Computed values

According to DFT-PBEsol, Zr2AlC MAX phase has a volume of the unit cell (8 atoms) of 135.9 Å³. At the MACE-MPA-0+D3(BJ) (machine-learned potential) level, ilmenite-type calcium metaplumbate in R-3 shows a unit-cell volume (hexagonal axes, Z = 6) of 435.0 Å³. According to DFT-r2SCAN, Nb8Mn in I4/mmm has a volume of the conventional unit cell of 308.5 Å³, a number of formula units Z of 2 and a volume per atom of 17.14 Å³. At the DFT-PBEsol level, AuCuIn2O4 in C2/m shows a volume of the conventional unit cell (Z = 2) of 224.4 Å³. According to PET-MAD-S 1.6 (machine-learned potential), Zn2Sn2AsBiSb2 in C2 has a unit cell volume (16 atoms) of 487.7 Å³ and a volume per atom of 30.48 Å³. According to DFT (LDA), Ag2ZnPbS4 in I-4 has a conventional cell volume (Z = 2) of 355.4 Å³ and a volume per atom of 22.21 Å³. According to mBEEF, Ca2Co3As4 in P4mm has a cell volume of 154.7 Å³ and a number of formula units Z of 1. At the DFT-r2SCAN level, Sr2Al3 in Fdd2 shows a unit cell volume (40 atoms) of 1119 Å³.